Simulation summary

With r2SCAN meta-GGA, we obtain for Au3 Rh1 Sn4 Sr2 in No. 115 an interband ε2 at 3 eV of 11 and an interband ε2 at 5 eV of 6.3.
With r2SCAN meta-GGA, we obtain for Ni1 Sn1 in No. 194 an interband ε2 at 3 eV of 16 and an interband ε2 at 5 eV of 7.5.
With r2SCAN meta-GGA, we obtain for Ag4 Mg1 Y5 in No. 123 an interband ε2 at 3 eV of 6.4 and an interband ε2 at 5 eV of 4.6.
Calculations on Co2 Ga1 Mn1 in No. 123 with r2SCAN meta-GGA yield an interband ε2 at 0.5 eV of 66, an interband ε2 at 0.75 eV of 38, an interband ε2 at 1 eV of 21, an interband ε2 at 1.25 eV of 16, an interband ε2 at 1.5 eV of 17 and an interband ε2 at 2 eV of 18.
Calculations on Ga5 Sn1 Zn1 in No. 123 with r2SCAN meta-GGA yield an interband ε2 at 0.5 eV of 113, an interband ε2 at 0.75 eV of 131, an interband ε2 at 1 eV of 110, an interband ε2 at 1.25 eV of 81, an interband ε2 at 1.5 eV of 52 and an interband ε2 at 2 eV of 21.
Calculations on Al2 Au8 Bi1 in No. 12 with r2SCAN meta-GGA yield an interband ε2 at 0.5 eV of 112, an interband ε2 at 0.75 eV of 89, an interband ε2 at 1 eV of 65, an interband ε2 at 1.25 eV of 47, an interband ε2 at 1.5 eV of 35 and an interband ε2 at 2 eV of 21.
Calculations on Ag7 Pd1 in No. 225 with r2SCAN meta-GGA yield an interband ε2 at 0.5 eV of 191, an interband ε2 at 0.75 eV of 53, an interband ε2 at 1 eV of 16, an interband ε2 at 1.25 eV of 6.9, an interband ε2 at 1.5 eV of 5.1 and an interband ε2 at 2 eV of 6.6.
Calculations on Y2MgRh5B2 in P4/mbm with r2SCAN meta-GGA yield an interband ε2 at 3 eV of 11 and an interband ε2 at 5 eV of 9.6.
Calculations on Au1 Mg7 in No. 225 with r2SCAN meta-GGA yield an interband ε2 at 0.5 eV of 98, an interband ε2 at 0.75 eV of 93, an interband ε2 at 1 eV of 39, an interband ε2 at 1.25 eV of 31, an interband ε2 at 1.5 eV of 25 and an interband ε2 at 2 eV of 11.
Calculations on Cu1 Ga1 Hf2 in No. 38 with r2SCAN meta-GGA yield an interband ε2 at 3 eV of 8.3 and an interband ε2 at 5 eV of 9.7.
Calculations on YIr2Ge2 in I4/mmm with r2SCAN meta-GGA yield an interband ε2 at 0.5 eV of 22, an interband ε2 at 0.75 eV of 26, an interband ε2 at 1 eV of 27, an interband ε2 at 1.25 eV of 22, an interband ε2 at 1.5 eV of 15 and an interband ε2 at 2 eV of 15.
Calculations on ordered Mg3Ga0.5Al0.5 in No. 38 with r2SCAN meta-GGA yield an interband ε2 at 0.5 eV of 154, an interband ε2 at 0.75 eV of 106, an interband ε2 at 1 eV of 68, an interband ε2 at 1.25 eV of 61, an interband ε2 at 1.5 eV of 36 and an interband ε2 at 2 eV of 16.
Calculations on YRh2Si in P63/mmc with r2SCAN meta-GGA yield an interband ε2 at 3 eV of 11 and an interband ε2 at 5 eV of 7.4.
Calculations on InSn5Se6 in C2/m with r²SCAN+rVV10 yield an interband ε2 at 0.5 eV of 35, an interband ε2 at 0.75 eV of 21, an interband ε2 at 1 eV of 14, an interband ε2 at 1.25 eV of 19, an interband ε2 at 1.5 eV of 23 and an interband ε2 at 2 eV of 32.
With r2SCAN meta-GGA, we obtain for Sc3AlSi2 in Immm an interband ε2 at 0.5 eV of 25, an interband ε2 at 0.75 eV of 25, an interband ε2 at 1 eV of 24, an interband ε2 at 1.25 eV of 19, an interband ε2 at 1.5 eV of 25 and an interband ε2 at 2 eV of 15.
Calculations on Ca1 Co1 Ru1 Si2 in No. 119 with r2SCAN meta-GGA yield an interband ε2 at 3 eV of 11 and an interband ε2 at 5 eV of 5.8.
Calculations on Ni2 Sc6 Sn1 in No. 71 with r2SCAN meta-GGA yield an interband ε2 at 0.5 eV of 57, an interband ε2 at 0.75 eV of 45, an interband ε2 at 1 eV of 35, an interband ε2 at 1.25 eV of 28, an interband ε2 at 1.5 eV of 24 and an interband ε2 at 2 eV of 18.
With r²SCAN+rVV10, we obtain for As1 La4 Se3 in No. 65 an interband ε2 at 0.5 eV of 7.2, an interband ε2 at 0.75 eV of 1.8, an interband ε2 at 1 eV of 1.2, an interband ε2 at 1.25 eV of 0.93, an interband ε2 at 1.5 eV of 1.1 and an interband ε2 at 2 eV of 1.7.
Calculations on Y2Pt4AuGe3 in P-4m2 with r2SCAN meta-GGA yield an interband ε2 at 0.5 eV of 90, an interband ε2 at 0.75 eV of 47, an interband ε2 at 1 eV of 26, an interband ε2 at 1.25 eV of 20, an interband ε2 at 1.5 eV of 19 and an interband ε2 at 2 eV of 9.7.
Calculations on Y6PdTe5 in C2/m with r²SCAN+rVV10 yield an interband ε2 at 3 eV of 5.6 and an interband ε2 at 5 eV of 9.0.
Calculations on In4 Pd1 Zr5 in No. 123 with r2SCAN meta-GGA yield an interband ε2 at 0.5 eV of 62, an interband ε2 at 0.75 eV of 40, an interband ε2 at 1 eV of 31, an interband ε2 at 1.25 eV of 22, an interband ε2 at 1.5 eV of 17 and an interband ε2 at 2 eV of 16.
Calculations on Ta2V2C3 in C2/m with r2SCAN meta-GGA yield an interband ε2 at 0.5 eV of 53, an interband ε2 at 0.75 eV of 37, an interband ε2 at 1 eV of 27, an interband ε2 at 1.25 eV of 23, an interband ε2 at 1.5 eV of 21 and an interband ε2 at 2 eV of 21.
With r2SCAN meta-GGA, we obtain for NiRh4CuIn2 in P4/mmm an interband ε2 at 0.5 eV of 44, an interband ε2 at 0.75 eV of 47, an interband ε2 at 1 eV of 35, an interband ε2 at 1.25 eV of 35, an interband ε2 at 1.5 eV of 29 and an interband ε2 at 2 eV of 21.
With r2SCAN meta-GGA, we obtain for ZrTiIr2 in Cmcm an interband ε2 at 3 eV of 23 and an interband ε2 at 5 eV of 15.
With r2SCAN meta-GGA, we obtain for Sc5Pd6In in Immm an interband ε2 at 3 eV of 6.1 and an interband ε2 at 5 eV of 13.
Calculations on Sr2AgAs in Amm2 with r²SCAN+rVV10 yield an interband ε2 at 3 eV of 8.6 and an interband ε2 at 5 eV of 5.5.
With r2SCAN meta-GGA, we obtain for Be2 Tl1 Zr2 in No. 65 an interband ε2 at 0.5 eV of 32, an interband ε2 at 0.75 eV of 37, an interband ε2 at 1 eV of 30, an interband ε2 at 1.25 eV of 27, an interband ε2 at 1.5 eV of 23 and an interband ε2 at 2 eV of 19.
With r²SCAN+rVV10, we obtain for Ag1 Ba4 Te3 in No. 47 an interband ε2 at 0.5 eV of 3.2, an interband ε2 at 0.75 eV of 3.0, an interband ε2 at 1 eV of 1.7, an interband ε2 at 1.25 eV of 1.1, an interband ε2 at 1.5 eV of 0.81 and an interband ε2 at 2 eV of 0.55.
With r2SCAN meta-GGA, we obtain for Nb2 Pt1 Ti1 in No. 131 an interband ε2 at 3 eV of 14 and an interband ε2 at 5 eV of 13.
Calculations on La1 N2 in No. 15 with r2SCAN meta-GGA yield an interband ε2 at 0.5 eV of 18, an interband ε2 at 0.75 eV of 4.3, an interband ε2 at 1 eV of 1.7, an interband ε2 at 1.25 eV of 1.0, an interband ε2 at 1.5 eV of 0.80 and an interband ε2 at 2 eV of 0.83.
Calculations on parkerite (Ni3Bi2S2) with r2SCAN meta-GGA yield an interband ε2 at 3 eV of 13 and an interband ε2 at 5 eV of 7.0.
With r2SCAN meta-GGA, we obtain for Au2 In3 Mg3 Rh1 in No. 189 an interband ε2 at 3 eV of 16 and an interband ε2 at 5 eV of 4.7.